DFT results

r2SCAN+rVV10 predicts that S2Si (P42/nmc, no. 137) has a net magnetic moment μ of 0.0 μ_B/atom.
r2SCAN+U gives Na3Ni2RuO6 (C2/m) a second-order elastic constant C46 of 11.9 GPa.
DFT (PBEsol) gives Mg2PdSc2 (I4/mmm, no. 139) a softest optical mode frequency at q = 0 (negative if unstable) of 99.71 1/cm.
hybrid DFT (HSE06) predicts that AsNi3S (Pmc21, no. 26) has a computed bandgap of 0.0 eV.